Simulation summary

BaAg2Al4 (Cmmm) was studied in DFT-r2SCAN, where its bare intraband plasma frequency ħω_p equals 6.29 eV, its smallest principal Drude plasma energy ħω_p equals 3.75 eV, its lowest plasmon excitation energy equals 11.44 eV, its negative of the ratio of the real to the imaginary part of the permittivity at 633 nm equals 0.71, its total solar absorptance of an opaque surface equals 28 % and its visible light transmission (VLT) through a 10 nm film equals 21 %.
Y2MgAl2 (Cmmm) was studied in DFT-r2SCAN, where its bare intraband plasma frequency ħω_p equals 3.78 eV, its smallest principal Drude plasma energy ħω_p equals 3.40 eV, its lowest plasmon excitation energy equals 13.27 eV, its negative of the ratio of the real to the imaginary part of the permittivity at 633 nm equals 0.39, its total solar absorptance of an opaque surface equals 44 % and its visible light transmission (VLT) through a 10 nm film equals 30 %.
Sr2Ag4BiSb3 (P-4m2) was studied in r²SCAN+rVV10, where its bare intraband plasma frequency ħω_p equals 4.31 eV, its smallest principal Drude plasma energy ħω_p equals 1.28 eV, its lowest plasmon excitation energy equals 11.71 eV, its total solar absorptance of an opaque surface equals 49 % and its hyperbolic bandwidth equals 0.78 eV.
Y2AuZn3Ga4 (P-4m2) was studied in DFT-r2SCAN, where its bare intraband plasma frequency ħω_p equals 4.98 eV, its smallest principal Drude plasma energy ħω_p equals 4.65 eV, its lowest plasmon excitation energy equals 13.72 eV, its negative of the ratio of the real to the imaginary part of the permittivity at 633 nm equals 0.14, its total solar absorptance of an opaque surface equals 39 % and its visible light transmission (VLT) through a 10 nm film equals 20 %.
Zr2IrPdCu2Al2 (P-4m2) was studied in DFT-r2SCAN, where its bare intraband plasma frequency ħω_p equals 3.56 eV, its lowest plasmon excitation energy equals 15.24 eV, its total solar absorptance of an opaque surface equals 49 %, its visible light transmission (VLT) through a 10 nm film equals 27 %, its hyperbolic bandwidth equals 0.00 eV and its average imaginary part of the interband relative permittivity (800–2500 nm) equals 24.
Within DFT-r2SCAN, Ag2Au5Ga (Pbam) is found to have a bare intraband plasma frequency ħω_p of 6.47 eV, a smallest principal Drude plasma energy ħω_p of 5.63 eV, a negative of the ratio of the real to the imaginary part of the permittivity at 633 nm of 1.7, a total solar absorptance of an opaque surface of 21 %, a visible light transmission (VLT) through a 10 nm film of 38 % and a hyperbolic bandwidth of 0.00 eV.
CaZn5Ga2 (Immm) was studied in DFT-r2SCAN, where its bare intraband plasma frequency ħω_p equals 5.83 eV, its smallest principal Drude plasma energy ħω_p equals 5.34 eV, its lowest plasmon excitation energy equals 12.41 eV, its negative of the ratio of the real to the imaginary part of the permittivity at 633 nm equals 0.15, its total solar absorptance of an opaque surface equals 36 % and its visible light transmission (VLT) through a 10 nm film equals 18 %.
HfRuZn11 (C2/m) was studied in DFT-r2SCAN, where its bare intraband plasma frequency ħω_p equals 3.89 eV, its smallest principal Drude plasma energy ħω_p equals 3.55 eV, its lowest plasmon excitation energy equals 13.59 eV, its negative of the ratio of the real to the imaginary part of the permittivity at 633 nm equals 0.08, its total solar absorptance of an opaque surface equals 38 % and its visible light transmission (VLT) through a 10 nm film equals 21 %.
Zr4CoP (P4/mcc) was studied in DFT-r2SCAN, where its bare intraband plasma frequency ħω_p equals 2.74 eV, its smallest principal Drude plasma energy ħω_p equals 2.32 eV, its lowest plasmon excitation energy equals 17.63 eV, its negative of the ratio of the real to the imaginary part of the permittivity at 633 nm equals 0.02, its total solar absorptance of an opaque surface equals 40 % and its visible light transmission (VLT) through a 10 nm film equals 22 %.
AgZn4Ga (F-43m) was studied in DFT-r2SCAN, where its bare intraband plasma frequency ħω_p equals 6.85 eV, its lowest plasmon excitation energy equals 11.96 eV, its negative of the ratio of the real to the imaginary part of the permittivity at 633 nm equals 0.94, its total solar absorptance of an opaque surface equals 18 %, its visible light transmission (VLT) through a 10 nm film equals 12 % and its average imaginary part of the interband relative permittivity (800–2500 nm) equals 96.
Within DFT-r2SCAN, Ca8CuIn2 (C2/m) is found to have a bare intraband plasma frequency ħω_p of 1.99 eV, a smallest principal Drude plasma energy ħω_p of 1.73 eV, a lowest plasmon excitation energy of 10.11 eV, a negative of the ratio of the real to the imaginary part of the permittivity at 633 nm of 0.59, a total solar absorptance of an opaque surface of 41 % and a visible light transmission (VLT) through a 10 nm film of 39 %.
Ti5Zn2Ga5 (C2/m) was studied in DFT-r2SCAN, where its bare intraband plasma frequency ħω_p equals 2.23 eV, its smallest principal Drude plasma energy ħω_p equals 1.73 eV, its lowest plasmon excitation energy equals 16.05 eV, its total solar absorptance of an opaque surface equals 46 %, its visible light transmission (VLT) through a 10 nm film equals 24 % and its hyperbolic bandwidth equals 0.00 eV.
Within DFT-r2SCAN, Sc4COS2 (P2/m) is found to have a bare intraband plasma frequency ħω_p of 3.82 eV, a smallest principal Drude plasma energy ħω_p of 3.36 eV, a lowest plasmon excitation energy of 18.17 eV, a total solar absorptance of an opaque surface of 58 %, a visible light transmission (VLT) through a 10 nm film of 66 % and a hyperbolic bandwidth of 0.00 eV.
TiNiAuZn (F-43m) was studied in DFT-r2SCAN, where its bare intraband plasma frequency ħω_p equals 4.72 eV, its lowest plasmon excitation energy equals 13.04 eV, its total solar absorptance of an opaque surface equals 43 %, its visible light transmission (VLT) through a 10 nm film equals 25 % and its average imaginary part of the interband relative permittivity (800–2500 nm) equals 29.
Ti3Au4Al2 (P-3m1) was studied in DFT-r2SCAN, where its bare intraband plasma frequency ħω_p equals 3.18 eV, its smallest principal Drude plasma energy ħω_p equals 3.05 eV, its lowest plasmon excitation energy equals 12.83 eV, its total solar absorptance of an opaque surface equals 45 %, its visible light transmission (VLT) through a 10 nm film equals 25 % and its hyperbolic bandwidth equals 0.00 eV.
Within DFT-r2SCAN, NiCuGa4 (I4/mcm) is found to have a bare intraband plasma frequency ħω_p of 6.60 eV, a lowest plasmon excitation energy of 14.90 eV, a negative of the ratio of the real to the imaginary part of the permittivity at 633 nm of 0.40, a total solar absorptance of an opaque surface of 29 %, a visible light transmission (VLT) through a 10 nm film of 21 % and a hyperbolic bandwidth of 0.00 eV.
MgPdAl (Imma) was studied in DFT-r2SCAN, where its bare intraband plasma frequency ħω_p equals 5.42 eV, its smallest principal Drude plasma energy ħω_p equals 4.34 eV, its negative of the ratio of the real to the imaginary part of the permittivity at 633 nm equals 0.30, its total solar absorptance of an opaque surface equals 35 %, its visible light transmission (VLT) through a 10 nm film equals 25 % and its average imaginary part of the interband relative permittivity (800–2500 nm) equals 36.
Within DFT-r2SCAN, ScTiAg4Al2 (P4/mmm) is found to have a bare intraband plasma frequency ħω_p of 3.95 eV, a lowest plasmon excitation energy of 12.55 eV, a total solar absorptance of an opaque surface of 50 %, a visible light transmission (VLT) through a 10 nm film of 32 %, a hyperbolic bandwidth of 0.00 eV and an average imaginary part of the interband relative permittivity (800–2500 nm) of 23.
Sn2AsP (R-3m) was studied in DFT-r2SCAN, where its bare intraband plasma frequency ħω_p equals 8.54 eV, its smallest principal Drude plasma energy ħω_p equals 8.45 eV, its lowest plasmon excitation energy equals 16.24 eV, its negative of the ratio of the real to the imaginary part of the permittivity at 633 nm equals 0.01, its total solar absorptance of an opaque surface equals 27 % and its visible light transmission (VLT) through a 10 nm film equals 8 %.
Y2Ir2Zn15 (R-3m) was studied in DFT-r2SCAN, where its bare intraband plasma frequency ħω_p equals 3.33 eV, its smallest principal Drude plasma energy ħω_p equals 3.15 eV, its lowest plasmon excitation energy equals 14.14 eV, its negative of the ratio of the real to the imaginary part of the permittivity at 633 nm equals 0.58, its total solar absorptance of an opaque surface equals 32 % and its visible light transmission (VLT) through a 10 nm film equals 27 %.
Ba2PdSn (R3m) was studied in r²SCAN+rVV10, where its bare intraband plasma frequency ħω_p equals 2.50 eV, its smallest principal Drude plasma energy ħω_p equals 1.58 eV, its lowest plasmon excitation energy equals 8.63 eV, its negative of the ratio of the real to the imaginary part of the permittivity at 633 nm equals 0.47, its total solar absorptance of an opaque surface equals 51 % and its visible light transmission (VLT) through a 10 nm film equals 56 %.
Within DFT-r2SCAN, MnNi4Zn3 (R-3m) is found to have a bare intraband plasma frequency ħω_p of 5.96 eV, a smallest principal Drude plasma energy ħω_p of 5.71 eV, a lowest plasmon excitation energy of 14.38 eV, a negative of the ratio of the real to the imaginary part of the permittivity at 633 nm of 0.28, a total solar absorptance of an opaque surface of 38 % and a visible light transmission (VLT) through a 10 nm film of 30 %.
Within DFT-r2SCAN, Mg3Al4Ge2 (P-62m) is found to have a bare intraband plasma frequency ħω_p of 5.73 eV, a smallest principal Drude plasma energy ħω_p of 5.06 eV, a lowest plasmon excitation energy of 14.97 eV, a negative of the ratio of the real to the imaginary part of the permittivity at 633 nm of 0.09, a total solar absorptance of an opaque surface of 33 % and a visible light transmission (VLT) through a 10 nm film of 10 %.
Within DFT-r2SCAN, Cu2Ag2Au3 (Cmmm) is found to have a bare intraband plasma frequency ħω_p of 7.96 eV, a smallest principal Drude plasma energy ħω_p of 7.20 eV, a negative of the ratio of the real to the imaginary part of the permittivity at 633 nm of 1.5, a total solar absorptance of an opaque surface of 21 %, a visible light transmission (VLT) through a 10 nm film of 42 % and a hyperbolic bandwidth of 0.00 eV.
Within DFT-r2SCAN, La2ZnGa10 (I4/mmm) is found to have a bare intraband plasma frequency ħω_p of 4.95 eV, a smallest principal Drude plasma energy ħω_p of 2.00 eV, a lowest plasmon excitation energy of 13.43 eV, a negative of the ratio of the real to the imaginary part of the permittivity at 633 nm of 0.22, a total solar absorptance of an opaque surface of 32 % and a visible light transmission (VLT) through a 10 nm film of 15 %.
Y4SnBiSe2 (P2/m) was studied in r²SCAN+rVV10, where its bare intraband plasma frequency ħω_p equals 3.53 eV, its lowest plasmon excitation energy equals 15.29 eV, its total solar absorptance of an opaque surface equals 61 %, its visible light transmission (VLT) through a 10 nm film equals 39 %, its hyperbolic bandwidth equals 0.00 eV and its average imaginary part of the interband relative permittivity (800–2500 nm) equals 6.7.
Within DFT-r2SCAN, Y2Pt8As (Amm2) is found to have a bare intraband plasma frequency ħω_p of 3.45 eV, a smallest principal Drude plasma energy ħω_p of 2.86 eV, a negative of the ratio of the real to the imaginary part of the permittivity at 633 nm of 0.27, a total solar absorptance of an opaque surface of 37 %, a visible light transmission (VLT) through a 10 nm film of 22 % and a hyperbolic bandwidth of 0.00 eV.
Within DFT-r2SCAN, Nb2CP (P63/mmc) is found to have a bare intraband plasma frequency ħω_p of 5.13 eV, a smallest principal Drude plasma energy ħω_p of 4.99 eV, a lowest plasmon excitation energy of 22.07 eV, a negative of the ratio of the real to the imaginary part of the permittivity at 633 nm of 0.00, a total solar absorptance of an opaque surface of 42 % and a visible light transmission (VLT) through a 10 nm film of 25 %.
PdPt7Bi2Sb2 (I4/mmm) was studied in DFT-r2SCAN, where its bare intraband plasma frequency ħω_p equals 4.44 eV, its smallest principal Drude plasma energy ħω_p equals 2.56 eV, its lowest plasmon excitation energy equals 13.61 eV, its negative of the ratio of the real to the imaginary part of the permittivity at 633 nm equals 0.64, its total solar absorptance of an opaque surface equals 32 % and its visible light transmission (VLT) through a 10 nm film equals 25 %.
LaYPd4Sn2 (R-3m) was studied in DFT-r2SCAN, where its bare intraband plasma frequency ħω_p equals 5.13 eV, its smallest principal Drude plasma energy ħω_p equals 4.17 eV, its lowest plasmon excitation energy equals 12.18 eV, its negative of the ratio of the real to the imaginary part of the permittivity at 633 nm equals 0.14, its total solar absorptance of an opaque surface equals 44 % and its visible light transmission (VLT) through a 10 nm film equals 45 %.
Sc3NbSn2C2 (P3m1) was studied in DFT-r2SCAN, where its bare intraband plasma frequency ħω_p equals 3.65 eV, its smallest principal Drude plasma energy ħω_p equals 1.66 eV, its lowest plasmon excitation energy equals 14.81 eV, its total solar absorptance of an opaque surface equals 47 %, its visible light transmission (VLT) through a 10 nm film equals 27 % and its hyperbolic bandwidth equals 0.00 eV.
Ca2ScHfAs4 (P2/m) was studied in DFT-r2SCAN, where its bare intraband plasma frequency ħω_p equals 3.02 eV, its smallest principal Drude plasma energy ħω_p equals 2.32 eV, its lowest plasmon excitation energy equals 16.49 eV, its total solar absorptance of an opaque surface equals 61 %, its visible light transmission (VLT) through a 10 nm film equals 40 % and its hyperbolic bandwidth equals 0.00 eV.